We ran r2SCAN + SOC on holes in BaZn₂O₃ [Immm, No. 71] and found that its Seebeck coefficient at 900 K (doping 1e+18 per cm³) is 747 μV/K, its Seebeck coefficient at 900 K (doping 1e+19 per cm³) is 549 μV/K, its Seebeck coefficient at 900 K (doping 1e+20 per cm³) is 351 μV/K and its Seebeck coefficient at 900 K (doping 1e+21 per cm³) is 163 μV/K.

We ran HSE06 + SOC on electrons as charge carriers in Mg₂ScSbO₆ [R3, No. 146] and found that its Seebeck coefficient at 900 K (doping 1e+18 per cm³) is -562 μV/K, its Seebeck coefficient at 900 K (doping 1e+19 per cm³) is -366 μV/K, its Seebeck coefficient at 900 K (doping 1e+20 per cm³) is -190 μV/K and its Seebeck coefficient at 900 K (doping 1e+21 per cm³) is -106 μV/K.